DFT results

When RbCdScSe3 (space group P21/m) is calculated with r²SCAN+rVV10, the calculated smallest direct band-gap energy Eg,dir is 2.05 eV.
When SrSnO₃ (space group P2₁/m) is calculated with r²SCAN, the average net Bader charge per Sr atom is 1.65 e, the average net Bader charge per Sn atom is 2.41 e and the average net Bader charge per O atom is -1.35 e.
When Pb₂O₃ (space group P2₁/c) (pressure: 8 GPa) is calculated with r²SCAN50, the calculated energy band gap is 4.41 eV.
We ran r²SCAN on ZnIr₂Se₄ (space group Fd3̄m) and found that its frequency ω of the strongest infrared-active mode is 166 cm^-1, its intensity of the strongest IR band is 68.4 km/mol, its total infrared intensity is 217 km/mol and its highest LO frequency of the IR-active modes is 251 cm^-1.